Task: estimate the r2SCAN+rVV10 result for EuGd2Te4 (P2/m).
Answer: shortest Gd–Te distance 3.05 Å and shortest Eu–Te distance 3.19 Å

Task: estimate the r2SCAN+rVV10 result for KCu2VCl8 (P-1).
Answer: shortest Cu–Cl distance 2.23 Å, shortest V–Cl distance 2.24 Å and shortest K–Cl distance 3.12 Å

Q: What does r2SCAN+U give for Sr2NiRuO6 (P4/mnc)?
A: The shortest Ru–O distance is 1.91 Å, the shortest Ni–O distance is 2.02 Å and the shortest Sr–O distance is 2.63 Å.

Task: estimate the DFT-r2SCAN result for IrPSe (Pmn21).
Answer: shortest Ir–P distance 2.34 Å and shortest P–Se distance 2.36 Å

Q: What does DFT-r2SCAN give for TiRhPdZn (F-43m)?
A: The shortest Rh–Zn distance is 2.65 Å, the shortest Ti–Pd distance is 2.65 Å and the shortest Ti–Rh distance is 2.65 Å.

Q: What does DFT-r2SCAN give for RaMgGe (P4/nmm)?
A: The shortest Mg–Ge distance is 2.86 Å and the shortest Ra–Ge distance is 3.54 Å.

Q: What does DFT-r2SCAN give for Na2Zr4(AsO4)3(PO4)3 (R32)?
A: The shortest P–O distance is 1.54 Å, the shortest As–O distance is 1.67 Å, the shortest Zr–O distance is 2.04 Å and the shortest Na–O distance is 2.46 Å.

Task: estimate the DFT-r2SCAN result for Sc3Pd2 (P4/mmm).
Answer: shortest Sc–Pd distance 2.83 Å and minimum Sc–Sc interatomic distance 3.26 Å

Q: What does DFT-r2SCAN give for Y2NiPd (P21/m)?
A: The minimum Ni–Ni interatomic distance is 2.64 Å, the shortest Y–Ni distance is 2.78 Å and the minimum Pd–Pd interatomic distance is 2.82 Å.

Q: What does DFT-r2SCAN give for HfIr2Zn (Fm-3m)?
A: The shortest Hf–Ir distance is 2.71 Å and the shortest Ir–Zn distance is 2.71 Å.

Task: estimate the DFT-r2SCAN result for CaHfPd6 (P4/mmm).
Answer: shortest Hf–Pd distance 2.78 Å, minimum Pd–Pd interatomic distance 2.78 Å and shortest Ca–Pd distance 2.85 Å

Task: estimate the DFT-r2SCAN result for Hf2AlN MAX phase.
Answer: shortest Hf–N distance 2.24 Å and shortest Hf–Al distance 2.93 Å

Q: What does r2SCAN+rVV10 give for Cs3RbPu2Br9 (C2/m)?
A: The shortest Pu–Br distance is 2.85 Å, the shortest Rb–Br distance is 3.22 Å and the shortest Cs–Br distance is 3.69 Å.

Task: estimate the DFT-r2SCAN result for Mn5ON4 (Immm).
Answer: shortest Mn–N distance 2.07 Å and shortest Mn–O distance 2.13 Å

Q: What does r2SCAN+U give for FeZr3F15 (R-3c)?
A: The shortest Fe–F distance is 1.96 Å and the shortest Zr–F distance is 2.07 Å.

Task: estimate the DFT-r2SCAN result for AgCdRhF6 (P42nm).
Answer: shortest Rh–F distance 1.99 Å, shortest Cd–F distance 2.23 Å and shortest Ag–F distance 2.33 Å